DFT results

Within DFT (r2SCAN), PdAuF6 in P-1 is found to have a K_0 of 35 GPa. Within DFT (r2SCAN), AlRuNi2C in P4/mmm is found to have a density of 7.633 g/cm^3, a ⟨d_NN⟩ of 2.057 Å, a unit-cell parameter a of 3.764 Å, a c of 3.954 Å and an average distance from the Al site to its 12 nearest neighbors of 2.707 Å. Within hybrid DFT (HSE06), an isolated sheet of arsenic(III) telluride (As2Te3) is found to have a calculated width of the largest electronic gap close to E_F of 0.937 eV and a calculated electronic gap between occupied and empty levels of 0.937 eV. The (110) surface of dihafnium nitride (Hf2N) in Pnnm was studied in DFT (r2SCAN), where its work function equals 3.57 eV. YPtGa2Al4 in P4/mmm was studied in DFT (r2SCAN) (remark: metallic, and in good metals electrons carry most of the heat), where its B/G equals 1.88, its longitudinal wave speed c_L equals 5.42 km/s, its S-wave velocity V_S equals 3.03 km/s, its average speed of sound equals 3.37 km/s, its Debye temp. equals 381 K and its theoretical minimum κ_L equals 0.92 W/(m K). In5IBr4 in C2/m was studied in r2SCAN+rVV10, where its principal component of the electric field gradient at the iodine site equals -22.5 ×10²¹ V/m², its I-site field-gradient asymmetry parameter equals 0.43, its modulus of the iodine nuclear quadrupole coupling e²Qq/h equals 375 MHz and its highest zero-field quadrupole resonance frequency of the I nuclei equals 109 MHz. Hf2ZrRh4Si4 in Immm was studied in DFT (r2SCAN), where its ε_1 at 633 nm equals 5.7 and its imaginary permittivity ε″ at 633 nm equals 21. Within hybrid DFT (HSE06), MnIn2PuO8 in Cmmm is found to have a calculated lowest direct bandgap of 1.92 eV. Within r2SCAN+rVV10, monoclinic copper germanium sulphide in Cc is found to have a maximum acousto-optic figure of merit M_2 for longitudinal waves of 525.15 10⁻¹⁵ s³/kg, a largest Brillouin scattering figure of merit n⁷p²/ρv of 8515.8 10⁻⁹ m² s/kg, an orientation-averaged dn/dp of -34.27 10⁻³ per GPa and a maximum stress-optic constant C of 77.4 per TPa. La6Sn3O2 in I4/mmm was studied in PBEsol with spin–orbit coupling, where its superconducting T_c for a Coulomb pseudopotential of 0.10 equals 0.00 K and its superconducting T_c for a Coulomb pseudopotential of 0.16 equals 0.00 K. Within DFT (r2SCAN), K2Mg[B6O7(OH)6]2·4H2O in P-1 is found to have a H–O nearest-neighbor distance of 0.97 Å, a B–O nearest-neighbor distance of 1.35 Å, a Mg–O nearest-neighbor distance of 2.05 Å and a K–O nearest-neighbor distance of 2.72 Å. Ag3SnSe2S2 in C2 was studied in r2SCAN+rVV10, where its L* (CIELAB colour) equals 53, its CIELAB a* (+ red, − green) equals -2, its colour coordinate b* equals 6 and its CIELAB chroma equals 6. Within hybrid DFT (HSE06), YSc2P3 in P-3m1 is found to have a calculated energy gap of 0.00 eV. Within r2SCAN+rVV10, C14H16N2OPd in P-1 is found to have an E_above_hull of 189 meV per atom, a cohesive energy of 4.84 eV/atom and a density of 1.80 g/cm^3. Within DFT-PBEsol, AgCu5Sn2 in Amm2 (remark: without LO-TO splitting) is found to have a top zone-centre optical mode of 214 cm⁻¹. Within r2SCAN and r2SCAN+rVV10, SrAs in P-62m is found to have a static ε_r of 11.4. Hf3Zr6Ti3Fe2Se4 in P31m was studied in r2SCAN+rVV10, where its atomic volume equals 18.2 Å^3/atom. chalcopyrite BeSnAs2 in I-42d was studied in PBEsol, with HSE06's band energies, where its hole momentum relaxation time equals 140 fs, its hole mobility μ_h along the tetragonal, trigonal or hexagonal c axis equals 530 cm2/V·s, its mobility of holes along the most favourable axis, computed using full matrix elements equals 810 cm2/V·s, its thermopower magnitude at a hole density of 10¹⁸ cm⁻³ from the same model equals 320 μV/K, its hole density-of-states effective mass (HSE06 bands) equals 0.30 m_e and its basal-plane electron mobility (tetragonal, trigonal or hexagonal crystal) equals 470 cm2/V·s. ScZrIn in P63/mmc was studied in DFT (r2SCAN), where its shear modulus equals 46.6 GPa, its modulus of elasticity in tension equals 118 GPa, its Poisson ratio (ν) equals 0.27, its density equals 6.11 g/cm^3, its K equals 84.0 GPa and its A^U equals 0.17. Within r2SCAN+SOC, Hf4InGaC2 in P-3m1 (3 + 3 superlattice) is found to have a N(E) within ~0.4 eV of E_F of 0.266 states/eV per atom. Within r2SCAN+rVV10, C5H7N5O6 in P-1 is found to have an E_above_hull of 254 meV per atom, a cohesive energy of 4.68 eV/atom and a density of 1.94 g/cm^3. Ag3Te in Pm-3m was studied in DFT (r2SCAN), where its E_f equals 0.02 eV/atom. Within hybrid DFT (HSE06), Zn2(SeO4)(TeO3) in P21 is found to have a calculated energy gap of 5.27 eV. Within DFT (r2SCAN), NiPdTe3 in Cmc21 is found to have an atomic volume of 22.6 Å^3/atom. Within r2SCAN with hybrid band edges, the gallium nitride/a-Lu0.6Zr0.4O1.03N0.44 interface (remark: a learned potential made the glass) is found to have a ΔE_v (hole barrier) of -0.31 eV. beta-calcium tetraborate (at 300 K) was studied in DFT (r2SCAN), where its third-order anharmonic force in classically sampled thermal configurations as a percent of the harmonic force equals 10, its percentage contribution of four-phonon processes to the scattering of heat-carrying phonons equals 8 and its wave-like tunneling share of κ_L in percent equals 6. Within r2SCAN with HSE06 band edges, substitutional Sn on the Bi site in tetragonal zircon bismuth orthovanadate is found to have a (+1/-1) charge transition level above the VBM of 2.30 eV and a (+1/-1) charge transition level below the CBM of 1.44 eV. Ti2Cu3Al in Cmmm was studied in optB88-vdW, where its total magnetic moment per atom equals 0.23 μB per atom. Within r2SCAN+rVV10, the F-43m aluminum phosphide (100)/I-4 zinc aluminum selenide (100) interface is found to have a closest atomic contact across the interface of 2.28 Å. FeTiTe in F-43m was studied in DFT (r2SCAN), where its longitudinal piezoelectric e constant maximised over direction equals 2.09 C/m2, its maximum longitudinal piezoelectric strain coefficient equals 15.0 pC/N, its highest shear-mode piezoelectric charge coefficient equals 26.0 pC/N, its absolute hydrostatic piezoelectric constant d_h equals 0.0 pC/N, its largest longitudinal piezoelectric voltage constant equals 41.7 mV m/N and its maximum thickness-mode electromechanical coupling coefficient k_t² equals 5.3 %. Within DFT (r2SCAN), Mg3Cu4Ga4 in Immm is found to have a width of the hyperbolic region of 0.00 eV and an average interband contribution to Im(ε) in the 800–2500 nm range of 50. Within DFT (r2SCAN), HfNbIr6 in P4/mmm is found to have a plasma energy of 5.40 eV, a v_F,rms of 6.05 ×10⁵ m/s, a ρ_0 × λ of 11.1 ×10⁻¹⁶ Ω m², a lowest free-carrier plasma energy of 5.30 eV, a highest plasma frequency ω_p in any direction of 5.45 eV and a ρλ along the most favorable axis of 11.1 ×10⁻¹⁶ Ω m².